Calculated properties

r2SCAN with spin–orbit coupling run on NaY(BH4)4 (Cmcm), electrons finished: S at carrier concentration 1e+18 cm⁻³ and T = 600 K = -644 uV/K, S at carrier concentration 1e+19 cm⁻³ and T = 600 K = -446 uV/K, S at carrier concentration 1e+20 cm⁻³ and T = 600 K = -251 uV/K, S at carrier concentration 1e+21 cm⁻³ and T = 600 K = -87 uV/K
SG4 run on A15 Nb3Si (Pm-3n), Hf substituting for Nb, 1 in 24 finished: substitution energy = 0.4 eV